First-principles data

YGeTaO6 in P312 by PBEsol -> unit cell volume (Z = 1) 108.8 Å³
TiAg in Pmma by r²SCAN -> conventional cell volume 68.57 Å³, number of atoms in the cell 4, volume per atom 17.14 Å³
BiGaO3 in Pbcm by r²SCAN+U+rVV10 -> unit cell volume 284.8 Å³, number of formula units Z 4
Ag2HgSiS3Te in Cm by PET-OMat-S+D3(BJ) (machine-learned potential) -> volume of the unit cell 377.7 Å³, number of atoms in the cell 16
Rb2Pt4Se3S3 in P1 by HSE06 -> volume of the conventional unit cell 311.5 Å³, number of atoms in the cell 12
hexagonal cadmium telluride by PBEsol -> cell volume 136.9 Å³, number of atoms in the cell 4, volume per atom 34.23 Å³
Cs2Cu3MnO4 in Ibam by PBE+U -> unit cell volume 698.8 Å³, number of formula units Z 4
CdZrO2Br2 in P4mm by PBE+D3(BJ) -> unit cell volume 114.1 Å³, number of atoms in the cell 6, volume per atom 19.02 Å³
CaCuBi in P-62m by r²SCAN -> cell volume 212.6 Å³, number of formula units Z 3, volume per atom 23.62 Å³
K4Sc14S21 in C2/m by PBEsol -> volume of the conventional unit cell (78 atoms) 1710 Å³
Ta2Nb2VN5 in P3m1 by r²SCAN -> unit cell volume 104.0 Å³, number of atoms in the cell 10
CuPt-ordered In0.5Ga0.5Sb by PBEsol -> cell volume (hexagonal axes) 379.3 Å³, number of atoms in the cell 12
HfMn6Co6 in Immm by r²SCAN -> unit cell volume 342.7 Å³, number of atoms in the cell 26
Pd4Cu2Zn3 in P-3m1 by r²SCAN -> cell volume 122.1 Å³, number of atoms in the cell 9
B1 cesium chloride by RPBE -> cell volume (Z = 4) 390.5 Å³, volume per atom 48.81 Å³
indium monotelluride in R3m by r²SCAN+rVV10 -> cell volume V (hexagonal axes) 429.1 Å³, number of formula units Z 6
ScInSe2 in R-3m by r²SCAN+rVV10 -> unit cell volume (hexagonal axes) 324.7 Å³, number of formula units Z 3
Au5Bi in R32 by PET-OMat-S (machine-learned potential) -> unit cell volume (hexagonal axes, 18 atoms) 358.0 Å³, volume per atom 19.89 Å³
AlB2 in P6/mmm by PBEsol -> conventional cell volume 25.40 Å³, number of formula units Z 1
Fe3Pt in P4/mmm by r²SCAN -> conventional cell volume 103.0 Å³, number of formula units Z 2, volume per atom 12.87 Å³
Ba4Sc3O10 in I4/mmm by r²SCAN -> volume of the unit cell 524.3 Å³, number of atoms in the cell 34
litharge-type tin monoxide by LDA -> unit cell volume 67.78 Å³, number of formula units Z 2, volume per atom 16.95 Å³
MgHg3S2O2 in P3m1 by PBE -> cell volume V 167.5 Å³, number of formula units Z 1
Cr2Fe2Ni in Fmm2 by PET-OMat-S (machine-learned potential) -> conventional cell volume (Z = 4) 226.4 Å³, volume per atom 11.32 Å³